crystal  space group  system  method  remark  result
3C-carborundum  -  La substitutional on C  r²SCAN with HSE06 band edges  further charges may be stable  unpaired electrons (charge +3) 0.00; unpaired electrons (charge +2) 1; unpaired electrons (charge +1) 0.00; unpaired electrons (charge 0) 1
Ge(TeO3)2  P21/c  Sb on Te's site  r²SCAN with HSE06 band edges  further charges may be stable  unpaired electrons (charge +3) 2; unpaired electrons (charge 0) 1; unpaired electrons (charge -1) 0.00
Zn2TeS  Cm  Cr on Zn's site, site 2a at 0 0 0  r²SCAN with HSE06 band edges  -  unpaired electrons (charge +1) 3; unpaired electrons (charge 0) 4; unpaired electrons (charge -1) 5
monoclinic Ca<sub>3</sub>Al<sub>2</sub>P<sub>4</sub>  C2/c  P vacancy, Wyckoff site 8f, x = 0.16, y = 0.09, z = 0.94  r²SCAN with HSE06 band edges  -  unpaired electrons (charge +3) 0.00; unpaired electrons (charge +2) 1; unpaired electrons (charge +1) 0.00; unpaired electrons (charge 0) 1; unpaired electrons (charge -1) 0.00
rhombohedral magnesium thioaluminate (MgAl<sub>2</sub>S<sub>4</sub>)  R-3m  Mg vacancy  r²SCAN+rVV10 with HSE06 band edges  further charges may be stable  unpaired electrons (charge +1) 1; unpaired electrons (charge 0) 0.00; unpaired electrons (charge -1) 1; unpaired electrons (charge -2) 0.00
fergusonite lanthanum orthoniobate  C2/c  F substitutional on O, Wyckoff site 8f, x = 0.15, y = 0.29, z = 0.66  r²SCAN with HSE06 band edges  -  unpaired electrons (charge +1) 0.00; unpaired electrons (charge 0) 1; unpaired electrons (charge -1) 0.00
bulk Janus 3R-molybdenum sulfoselenide  -  Mo vacancy  r²SCAN+rVV10 with HSE06 band edges  further charges may be stable  unpaired electrons (charge 0) 0.00; unpaired electrons (charge -1) 1; unpaired electrons (charge -2) 0.00; unpaired electrons (charge -3) 1
monoclinic strontium thiocyanate (Sr(SCN)<sub>2</sub>)  C2/c  native S interstitial  r²SCAN with HSE06 band edges  -  unpaired electrons (charge +2) 0.00; unpaired electrons (charge +1) 1; unpaired electrons (charge 0) 0.00; unpaired electrons (charge -1) 1; unpaired electrons (charge -2) 0.00
tetragonal AuAlTe<sub>2</sub>  P4<sub>2</sub>/m  N substitutional on Te  r²SCAN+rVV10 with HSE06 band edges  -  unpaired electrons (charge +1) 0.00; unpaired electrons (charge 0) 1; unpaired electrons (charge -1) 0.00
double perovskite tricalcium tellurate  -  Li substitutional on Ca, position 2a, x/a = 0, y/b = 0, z/c = 0  r²SCAN with HSE06 band edges  further charges may be stable  unpaired electrons (charge 0) 1; unpaired electrons (charge -1) 0.00
Ir2GaBiS6  P21/m  Ga vacancy (V_Ga)  r²SCAN with HSE06 band edges  further charges may be stable  unpaired electrons (charge 0) 1; unpaired electrons (charge -2) 1; unpaired electrons (charge -3) 0.00
orthorhombic AgBi<sub>2</sub>InS<sub>5</sub>  Cmc2<sub>1</sub>  F substitutional on S, position 4a, x/a = 0, y/b = 0.43, z/c = 0.93  r²SCAN with HSE06 band edges  -  unpaired electrons (charge +1) 0.00; unpaired electrons (charge 0) 1; unpaired electrons (charge -1) 0.00
Sr2YTaO6  P21/c  W on Ta's site  r²SCAN with HSE06 band edges  further charges may be stable  unpaired electrons (charge +1) 0.00; unpaired electrons (charge 0) 1; unpaired electrons (charge -1) 2; unpaired electrons (charge -2) 3
tausonite (strontium titanium trioxide)  -  Cu substitutional on Sr  r²SCAN with HSE06 band edges  The perfect crystal gains by a distortion that a defect or a carrier set off in another calculation, so it is probably unstable at 0 K, and these numbers are for the undistorted form  unpaired electrons (charge +1) 0.00; unpaired electrons (charge 0) 1; unpaired electrons (charge -1) 0.00
MgAl2O4  Cmcm  interstitial O  r²SCAN with HSE06 band edges  further charges may be stable  unpaired electrons (charge 0) 0.00; unpaired electrons (charge -1) 1; unpaired electrons (charge -2) 0.00
T-yttrium orthotantalate  I4<sub>1</sub>/a  Ta on the Y site  r²SCAN with HSE06 band edges  further charges may be stable  unpaired electrons (charge +2) 0.00; unpaired electrons (charge +1) 1; unpaired electrons (charge 0) 2